Computed values

| crystal | symmetry | theory | formation energy from the elements [eV per atom] |
|---|---|---|---|
| tetragonal TaPd2Cu | I4/mmm, tetragonal | SCAN+rVV10 | -0.35 |
| monoclinic CoInGa2O6 | C2/c, monoclinic | r2SCAN+U | -1.80 |
| CaFeO2Br | C2/m | r2SCAN+U | -2.24 |
| triclinic Cd2Zn3Hg3S6Se2 | P1, triclinic | GGA-PBEsol | -0.49 |
| monoclinic CsRb3Sn4Bi4 | Cm, monoclinic | PET-OMat-S+D3(BJ) (machine-learned potential) | -0.26 |
| NaTlCaCl4 | Imma | r2SCAN+rVV10 | -2.11 |
| monoclinic Ba2InF7 | P2_1/c, monoclinic | r²SCAN | -3.69 |
| tetragonal YPd15Sn4 | P4/mmm, tetragonal | r²SCAN | -0.57 |